DFT results

## 2H-tin disulfide [P$\bar{3}$m1, trigonal], P-on-S substitution (PS), at the allowed chemical potentials that minimize its formation energy
r2SCAN+rVV10 with HSE06 band edges results
remark: further charges may be stable
formation energy (E$_F$ = E$_g$/2): 1.79 eV

## perovskite GaO$_3$Y, Ga-on-Y antisite defect (GaY), at the allowed chemical potentials that minimize its formation energy
r2SCAN with HSE06 band edges results
remark: further charges may be stable
formation energy (E$_F$ = E$_g$/2): 1.56 eV

## Ga2GeTe [I-42d], Ge vacancy, in the growth that favours it most
r2SCAN+rVV10 with HSE06 band edges results
formation energy (E$_F$ = E$_g$/2): 2.02 eV

## ZnC$_6$H$_2$O$_4$N$_2$·2H$_2$O [P$\bar{1}$, triclinic], F-on-O substitution (FO), 2i site, fractional coordinates 0.44, 0.29, 0.13, in equilibrium with the competing phases the host would decompose into
r2SCAN+rVV10 with HSE06 band edges results
remark: further charges may be stable
formation energy (E$_F$ = E$_g$/2): -0.17 eV